Simulation summary

r2SCAN gives Ir3Nb2Mg2 (R-3m) a plasma frequency of 3.49 eV, a rms Fermi velocity of 5.06 ×10⁵ m/s, a resistivity times mean free path of 21.0 ×10⁻¹⁶ Ω m², a lowest plasma frequency of 3.13 eV, a highest plasma frequency of 3.66 eV and a resistivity times mean free path along best axis of 19.7 ×10⁻¹⁶ Ω m². HSE06 predicts that Bi3AgO6 (P2/m) has a calculated band gap of 1.52 eV. HSE06+SOC gives CB electrons in ScBiTeO6 (P-31c) a highest power factor over relaxation time (with a coefficient of at least 100 microvolt per K, 300 K) of 5.1 ×10¹⁰ W/(m K² s). r2SCAN predicts that Ti5SbP2 (I4/mcm) has a volume of 15.8 Å³/atom. r2SCAN predicts that Fe2Zr3Sc2 (C2/m) has a rms displacement along one axis at 298 K (Sc) of 0.094 Å, a rms displacement along one axis at 298 K (Zr) of 0.087 Å and a rms displacement along one axis at 298 K (Fe) of 0.096 Å. r²SCAN+SOC gives MgCuYSe3 (P21/m) (remark: The undoped crystal's own electrons and holes change the coefficient by 10 μV/K or more up to 10¹⁸ per cm³ at 900 K, and the second set's often at heavier doping and lower temperature too. Those values hang on the gap, and on giving electrons and holes the same relaxation time. r2SCAN usually makes a gap too narrow) a undoped Seebeck coefficient (best conducting, 600 K) of 104 μV/K, a undoped Seebeck coefficient (best conducting, 900 K) of 40 μV/K, a undoped Seebeck coefficient (second, 600 K) of -816 μV/K, a undoped Seebeck coefficient (second, 900 K) of -594 μV/K, a undoped Seebeck coefficient (third, 600 K) of -882 μV/K and a undoped Seebeck coefficient (third, 900 K) of -575 μV/K. DD-r²SCANH with spin-orbit coupling predicts that InAsO3 (Pnma) has a calculated band gap of 4.16 eV. PBEsol gives ScMo5 (C2/m) a lowest optical phonon at the zone centre (negative if imaginary) of 147.5 cm⁻¹. PBEsol+DMFT predicts that the (100) surface of Mn5Co (Cmmm) (3.5 Å film) has a largest lasting moment of a d shell in the paramagnet of 3.826 μB and a largest instantaneous moment of a d shell of 3.917 μB. r2SCAN gives β-trilithium vanadate a mean Bader charge (Li) of 0.90 e, a mean Bader charge (V) of 2.26 e and a mean Bader charge (O) of -1.24 e. PBEsol predicts that Ti2VC2Si (P63mc) has a bulk modulus of 212 GPa. r2SCAN predicts that KTl(HF2)2 (I422) has a mean Bader charge (K) of 0.90 e, a mean Bader charge (Tl) of 0.89 e, a mean Bader charge (H) of 0.73 e and a mean Bader charge (F) of -0.81 e. HISS predicts that Al2Cu2PtCoZr2 (P-4m2) has a density of states within about 0.2 eV of the Fermi level of 0.429 states/eV per atom. r2SCAN gives Pt6CrTi (P4/mmm) a shear modulus of 106 GPa, a Young's modulus of 277 GPa, a Poisson ratio of 0.31, a density of 17.6 g/cm³, a hydrostatic bulk modulus of 245 GPa and a universal anisotropy index of 0.22. r2SCAN gives AgAlSnSe4 (I-4) an electron effective mass of 0.20 m_e. r2SCAN gives Zr2Pt2AlBi (I-42d) an electron density of states mass of 0.89 m_e, an effective density of conduction states at 300 K of 2.1e+19 per cm³, a distance to the next conduction band of 0.06 eV, a hole mass of 1.8 m_e, a hole density of states mass of 5.4 m_e and an effective density of valence states at 300 K of 3.1e+20 per cm³.